Simulation summary

Task: estimate the revTPSS result for Li2HgSiS2Se2 [Fmm2].
Answer: unit-cell volume 718.5 Å³ and number of atoms in the cell 32

Task: estimate the MACE-MPA-0 (machine-learned potential) result for Li3Al2GaO6 [C2/m].
Answer: conventional cell volume 205.9 Å³ and number of formula units Z 2

Task: estimate the r²SCAN result for ZrNi4In [F-43m].
Answer: unit cell volume (Z = 4) 323.0 Å³

Task: estimate the r2SCAN+D3(BJ) result for chalcopyrite ZnSnAs2 [I-42d].
Answer: cell volume 398.1 Å³ and number of atoms in the cell 16

Q: What does rVV10 give for NaNbS2 [P63/mmc]?
A: The unit cell volume (Z = 2) is 145.8 Å³ and the volume per atom is 18.23 Å³.

Q: What does r²SCAN give for Ti2SiMoC4 [P3m1]?
A: The volume of the unit cell (8 atoms) is 98.42 Å³.

Task: estimate the GFN1-xTB (tight binding) result for 3R graphite (C).
Answer: cell volume (hexagonal axes) 51.32 Å³, number of atoms in the cell 6 and volume per atom 8.553 Å³

Q: What does PBE give for LiScZn2Si2 [P-3m1]?
A: The conventional cell volume (Z = 1) is 95.22 Å³.